First-principles data

When the Ba2SrWO6 (001) surface (space group I4/m) (top layer SrWO4, then O and, on the other side, top layer O, then 2 Ba) is calculated with DFT (r2SCAN), the mean surface energy is 0.87 J/m², the filled surface states above valence top is 0.48 eV and the mean tensile surface stress averaged over directions is 0.8 N/m.

We ran DFT (r2SCAN) on the C15 LaNi2 (111) surface (space group Fd-3m) (top layer half a layer of La, then Ni and, on the other side, top layer half a layer of La, then 3 Ni) and found that its mean surface energy is 1.08 J/m² and its mean tensile surface stress averaged over directions is 2.4 N/m.

We ran DFT (r2SCAN) on the Zr3C (10-11) surface (space group R-3m) (top layer Zr, then Zr and C and, on the other side, top layer Zr, then C) and found that its mean surface energy is 1.94 J/m² and its mean tensile surface stress averaged over directions is 1.2 N/m.

We ran DFT (r2SCAN) on the Zr5AlPb2 (110) surface (space group I4/mcm) (top layer Zr2Pb2, then 2 Zr and, on the other side, top layer 2 Zr, then Pb) and found that its mean surface energy is 1.43 J/m² and its mean tensile surface stress averaged over directions is 1.7 N/m.

When the Zr6FeTe2 (11-20) surface (space group P-62m) (top layer Zr, then 2 Zr and, on the other side, top layer Zr, then 2 Zr and FeTe2) is calculated with DFT (r2SCAN), the mean surface energy is 1.32 J/m² and the mean tensile surface stress averaged over directions is 0.2 N/m.

We ran r2SCAN+rVV10 on the Ba3TiS5 (110) surface (space group I4/mcm) (top layer Ba2S2, then Ba and, on the other side, top layer Ba, then 2 S) and found that its mean surface energy is 0.75 J/m², its filled surface states above valence top is 0.31 eV and its mean tensile surface stress averaged over directions is 0.5 N/m.

We ran DFT (r2SCAN) on the MgZrZnIn (001) surface (space group Pmmm) (top layer MgZn, then ZrIn and, on the other side, top layer ZrIn, then MgZn) and found that its mean surface energy is 1.28 J/m² and its mean tensile surface stress averaged over directions is 0.9 N/m.

We ran DFT (r2SCAN) on the (100) surface of Co2TiSi (space group Fm-3m) (ending in 2 Co over TiSi and, on the other side, ending in TiSi over 2 Co) and found that its mean surface energy is 2.84 J/m² and its mean tensile surface stress averaged over directions is 4.3 N/m.

When the SrZn11 (210) surface (space group I41/amd) (top layer Zn, then Zn and 3 Zn and, on the other side, top layer Zn, then 3 Zn) is calculated with DFT (r2SCAN), the mean surface energy is 1.04 J/m² and the mean tensile surface stress averaged over directions is 0.9 N/m.

We ran r2SCAN+rVV10 on the Cu2InGaTe4 (101) surface (space group I-4) (top layer Cu, then Te and Cu and, on the other side, top layer Te, then Ga) and found that its mean surface energy is 0.53 J/m² and its mean tensile surface stress averaged over directions is 0.3 N/m.

When the (001) surface of Y2AgAu3Al4 (space group P-4m2) (ending in Y over Au and, on the other side, ending in Al over AgAu) is calculated with DFT (r2SCAN), the mean surface energy is 1.46 J/m² and the mean tensile surface stress averaged over directions is 1.0 N/m.

When the (101) surface of Zn2SnSiAs4 (space group I-42m) (ending in Sn over As and, on the other side, ending in As over Zn) is calculated with DFT (r2SCAN), the mean surface energy is 0.89 J/m², the empty surface states below conduction bottom is 0.30 eV and the mean tensile surface stress averaged over directions is 1.7 N/m.

We ran DFT (r2SCAN) on the Zn2InSbO6 (10-11) surface (space group R3) (top layer half a layer of O, then Zn, O and O and, on the other side, top layer half a layer of O, then In) and found that its mean surface energy is 1.79 J/m² and its mean tensile surface stress averaged over directions is -1.6 N/m.

We ran r2SCAN+rVV10 on the HgSbAs (0001) surface (space group R3m) (top layer Sb, then As and, on the other side, top layer Hg, then As) and found that its mean surface energy is 0.23 J/m² and its mean tensile surface stress averaged over directions is 0.6 N/m.

When the La21Mn8Sn7C12 (111) surface (space group Fm-3m) (top layer La, then Mn and, on the other side, top layer Mn, then 3 C) is calculated with DFT (r2SCAN), the mean surface energy is 0.91 J/m² and the mean tensile surface stress averaged over directions is 1.1 N/m.

When the LaCr2Si2C (100) surface (space group P4/mmm) (top layer CrSi2, then LaCrC and, on the other side, top layer LaCrC, then CrSi2) is calculated with DFT (r2SCAN), the mean surface energy is 1.62 J/m² and the mean tensile surface stress averaged over directions is 2.1 N/m.